Task: estimate the DFT-PBEsol result for BaPdInSn (space group R3m) (remark: without LO-TO splitting).
Answer: highest optical phonon frequency at Γ 160 cm-1

Q: What does DFT-r2SCAN give for monoclinic Ru2AgBaO8 (space group C2/m, #12) (remark: has imaginary modes; without LO-TO splitting)?
A: The highest optical phonon frequency at Γ is 838 cm-1.

Task: estimate the DFT-HSE06 result for tetragonal RhZr2Mg (space group P4mm, #99) (at 6 GPa) (remark: without LO-TO splitting).
Answer: highest optical phonon frequency at Γ 312 cm-1

Q: What does DFT-HSE06 give for trigonal AcLi3As2 (space group P-3m1, #164) (remark: without LO-TO splitting)?
A: The highest optical phonon frequency at Γ is 390 cm-1.

Task: estimate the SevenNet-l3i5 (machine-learned potential) result for Ag8Al (space group I4/mmm) (remark: without LO-TO splitting).
Answer: highest optical phonon frequency at Γ 165 cm-1

Q: What does r2SCAN+D3(BJ) give for monoclinic C4H10Se (space group P21, #4) (at 4 GPa) (remark: without LO-TO splitting)?
A: The highest optical phonon frequency at Γ is 3188 cm-1.

Task: estimate the DFT-r2SCAN result for Zn5S4Te (space group P3m1) (-3% uniaxial strain along [1-100]) (remark: without LO-TO splitting).
Answer: highest optical phonon frequency at Γ 343 cm-1

Q: What does PET-OMat-S (machine-learned potential) give for RuBiSe (space group P21/c) (remark: without LO-TO splitting)?
A: The highest optical phonon frequency at Γ is 266 cm-1.

Q: What does DFT-r2SCAN give for cubic chromium ditelluride (CrTe2) (space group Pa-3, #205) (remark: without LO-TO splitting)?
A: The highest optical phonon frequency at Γ is 208 cm-1.

Task: estimate the SevenNet-0 (machine-learned potential) result for tetragonal Ta4BaS6 (space group P4/mmm, #123) (remark: without LO-TO splitting).
Answer: highest optical phonon frequency at Γ 308 cm-1

Q: What does WC give for tetragonal CdMgSSe (space group P4/mmm, #123) (remark: without LO-TO splitting)?
A: The highest optical phonon frequency at Γ is 236 cm-1.

Task: estimate the DFT-HSE06 result for tetragonal Ag2CuCoPb4N2 (space group I4/mmm, #139) (remark: without LO-TO splitting).
Answer: highest optical phonon frequency at Γ 959 cm-1

Q: What does PET-OMat-S (machine-learned potential) give for monoclinic Sc5S6 (space group C2/m, #12) (remark: without LO-TO splitting)?
A: The highest optical phonon frequency at Γ is 331 cm-1.

Task: estimate the DFT-HSE06 result for tetragonal BiSeO (space group I4/mmm, #139) (remark: without LO-TO splitting).
Answer: highest optical phonon frequency at Γ 406 cm-1

Task: estimate the DFT-r2SCAN result for orthorhombic lead aluminate (PbAl2O4) (space group Ama2, #40) (remark: without LO-TO splitting).
Answer: highest optical phonon frequency at Γ 892 cm-1

Task: estimate the DFT-r2SCAN result for monoclinic CuBiTeO6 (space group Pc, #7) (remark: has imaginary modes; without LO-TO splitting).
Answer: highest optical phonon frequency at Γ 679 cm-1

Task: estimate the DFT-PBEsol result for monoclinic Sr6S5Se (space group C2/m, #12) (+0.75% biaxial strain in the (001) plane) (remark: without LO-TO splitting).
Answer: highest optical phonon frequency at Γ 233 cm-1

Q: What does DFT-r2SCAN give for orthorhombic CuBiO4 (space group Cmmm, #65) (+0.5% biaxial strain in the (001) plane) (remark: without LO-TO splitting)?
A: The highest optical phonon frequency at Γ is 597 cm-1.

Q: What does DFT-r2SCAN give for CaScAu2Ga2 (space group P-3m1) (at 4 GPa) (remark: without LO-TO splitting)?
A: The highest optical phonon frequency at Γ is 239 cm-1.

Task: estimate the DFT-r2SCAN result for BeHgZn2S4 (space group R3m) (+0.75% uniaxial strain along [1-100]) (remark: without LO-TO splitting).
Answer: highest optical phonon frequency at Γ 597 cm-1

Task: estimate the DFT-HSE06 result for TiAl3-type Pt3V (+3% biaxial strain in the (100) plane, other dimensions held) (remark: without LO-TO splitting).
Answer: highest optical phonon frequency at Γ 187 cm-1

Q: What does r2SCAN+rVV10 give for tetragonal ordered Mg0.4Cd0.6Se (space group I-4m2, #119) (remark: without LO-TO splitting)?
A: The highest optical phonon frequency at Γ is 320 cm-1.

Q: What does HISS give for Au2Al2SeS3 (space group C2) (remark: without LO-TO splitting)?
A: The highest optical phonon frequency at Γ is 452 cm-1.

Task: estimate the r2SCAN+U result for rhombohedral Ni4CaO8 (space group R-3m, #166) (remark: without LO-TO splitting).
Answer: highest optical phonon frequency at Γ 655 cm-1

Task: estimate the PET-OMat-S (machine-learned potential) result for tetragonal Pd4RhTi5 (space group P4/mmm, #123) (remark: without LO-TO splitting).
Answer: highest optical phonon frequency at Γ 258 cm-1

Task: estimate the DFT-PBEsol result for trigonal Al2Co2Si (space group P-3m1, #164) (remark: without LO-TO splitting).
Answer: highest optical phonon frequency at Γ 394 cm-1

Q: What does r2SCAN+U give for Cr4OF11 (space group C2) (remark: without LO-TO splitting)?
A: The highest optical phonon frequency at Γ is 650 cm-1.

Q: What does DFT-PBEsol give for Cs2AgAuS2 (space group P-6m2) (remark: without LO-TO splitting)?
A: The highest optical phonon frequency at Γ is 212 cm-1.

Q: What does DFT-r2SCAN give for orthorhombic NiV5 (space group Cmmm, #65) (remark: without LO-TO splitting)?
A: The highest optical phonon frequency at Γ is 306 cm-1.

Q: What does DFT-r2SCAN give for BiZn2VO6 (space group P-1) (remark: without LO-TO splitting)?
A: The highest optical phonon frequency at Γ is 878 cm-1.

Task: estimate the DFT-r2SCAN result for trigonal Rh9WCr2 (space group P-3m1, #164) (remark: without LO-TO splitting).
Answer: highest optical phonon frequency at Γ 258 cm-1

Task: estimate the r2SCAN+rVV10 result for rhombohedral LuCsSe2 (space group R-3m, #166) (remark: without LO-TO splitting).
Answer: highest optical phonon frequency at Γ 175 cm-1